Ca4Ru3VO14 (C2) by r2SCAN+U -> G 80 GPa, Young's modulus 206 GPa
Na$_{3}$NpZr$_{2}$S$_{6}$ (C2/m) by r²SCAN -> abs(m$_{spin}$) on Np (SOC) 3.34 μB
RaPb$_{5}$S$_{6}$ (C2/m) by r2SCAN shifted to the HSE06 gap+SOC -> calculated blueshift of the absorption onset from the bandgap 0.20 eV, energy at which direct absorption first reaches 10 per micrometre 1.78 eV, absorption coefficient at 589 nm from direct transitions 19 per μm, maximum theoretical PV efficiency for a 0.5-micrometer-thick absorber (direct absorption only) 28.1 %
CdIn2SiN4 (I-42m), at 15 GPa by PBEsol -> lowest zone-center optical phonon frequency (negative if imaginary) 112.6 1/cm